First-principles data

formula; space group; functional; remark; result
CdCu2Y2Te5; #160; DFT (r2SCAN); -; net magnetic moment per formula unit 0.00 μB
AgGeH2SI3; Cc; hybrid DFT (HSE06); -; total spin moment 0.00 μB per formula unit
MnKAs; #129; DFT-LDA; -; net magnetic moment per formula unit 0.00 μB
Pt12PdCr3; #123; DFT (r2SCAN); -; total spin moment 0.00 μB per formula unit
V4Cu2CaBa4F28; #5; r2SCAN+U; the magnetic order is undecided; magnetic moment 4.00 μB/formula unit
WHf31O64; #111; DFT (r2SCAN); the magnetic order is undecided; net magnetic moment 2.00 μB per formula unit
CrCuTeO6; #102; r2SCAN+U; -; net magnetic moment per formula unit 1.00 μB
CuO; #131; DFT (r2SCAN); -; magnetic moment per formula unit 0.00 μB